AM05 run on Ca₃IrO₆ [Fm3̄m, #225] (remark: doubtful) finished: volume of the conventional unit cell (40 atoms) = 534.8 Å³, volume per atom = 13.37 Å³
DFT (PBEsol) run on Y₄PSb₃ [Cmmm, #65] finished: unit-cell volume = 430.2 Å³, number of formula units Z = 2